First-principles data

CoPd2Ni5 (C2/m) by PBEsol+DMFT -> Sommerfeld coefficient γ 200.40 mJ/(mol K²)
Y₂RuIrGe₂ (Pmc2₁, #26) by DFT-r2SCAN -> formation energy relative to the convex hull 15 meV/atom, cohesive energy 5.80 eV atom⁻¹, total DOS at the Fermi energy 0.44 per eV per atom, unrenormalised electronic heat capacity coefficient 6.18 mJ/(mol K²), mass density 9.14 g/cm³, formation energy with SOC -0.895 eV atom⁻¹
FePdTe₄ (P2/m, #10) by PBEsol+DMFT -> Sommerfeld coefficient γ 16.512 mJ/(mol K²)
Cu₂GaAlS₄ (I4̄2m, #121) by DFT-r2SCAN -> isochoric heat capacity CV at T = 50 K 44.0 J/(mol K), isochoric heat capacity CV at T = 100 K 95.2 J/(mol K), isochoric heat capacity CV at T = 200 K 153.6 J/(mol K), isochoric heat capacity CV at T = 298 K 176.0 J/(mol K), isochoric heat capacity CV at T = 600 K 192.8 J/(mol K), isochoric heat capacity CV at T = 1000 K 196.8 J/(mol K)
Pd3AuSn2 (Pmc21) by DFT-r2SCAN -> formation energy relative to the convex hull 60 meV/atom, cohesive energy 4.08 eV atom⁻¹, total DOS at the Fermi energy 0.31 per eV per atom, unrenormalised electronic heat capacity coefficient 4.38 mJ/(mol K²), mass density 11.95 g/cm³, formation energy with SOC -0.367 eV atom⁻¹
AsSe₂ (C2, #5) by r2SCAN+rVV10 -> isochoric heat capacity CV at T = 50 K 30.9 J/(mol K), isochoric heat capacity CV at T = 100 K 52.5 J/(mol K), isochoric heat capacity CV at T = 200 K 67.2 J/(mol K), isochoric heat capacity CV at T = 298 K 71.1 J/(mol K), isochoric heat capacity CV at T = 600 K 73.8 J/(mol K), isochoric heat capacity CV at T = 1000 K 74.4 J/(mol K)
ScNi₂Ge₂ (P4/nmm, #129) by DFT-r2SCAN -> formation energy relative to the convex hull 39 meV/atom, cohesive energy 4.81 eV atom⁻¹, total DOS at the Fermi energy 0.56 per eV per atom, unrenormalised electronic heat capacity coefficient 6.55 mJ/(mol K²), mass density 6.92 g/cm³
CoNi2Sb8 (P-1) by PBEsol+DMFT -> Sommerfeld coefficient γ 13.09 mJ/(mol K²)